Computed values

We ran HSE06 on Ba15PbCu32O32 (space group No. 119) and found that its unit cell volume is 2658 Å³ and its number of atoms in the cell is 160.
We ran r2SCAN+rVV10 on BaSrTe2 (space group No. 166) and found that its unit cell volume (hexagonal axes) is 480.2 Å³, its number of formula units Z is 3 and its volume per atom is 40.02 Å³.
When USeS (space group No. 71) is calculated with r2SCAN, the unit cell volume is 285.0 Å³, the number of atoms in the cell is 12 and the volume per atom is 23.75 Å³.
When Li2MnF5 (space group No. 15) is calculated with CHGNet 0.3.0 (machine-learned potential) (remark: not the ground state), the unit cell volume is 357.7 Å³ and the number of formula units Z is 4.
We ran r2SCAN on ScPd7Te2 (space group I4/mmm) and found that its unit cell volume is 363.4 Å³, its number of formula units Z is 2 and its volume per atom is 18.17 Å³.
When Zn2Co2CuO5 (space group No. 38) is calculated with PBEsol, the unit cell volume (Z = 2) is 197.6 Å³.
We ran rVV10 on NbMo3S7Se (space group Cm) and found that its unit cell volume (Z = 2) is 460.9 Å³.
We ran SevenNet-0 (machine-learned potential) on RuNiAl2 (space group P4/mmm) and found that its unit cell volume (4 atoms) is 51.81 Å³ and its volume per atom is 12.95 Å³.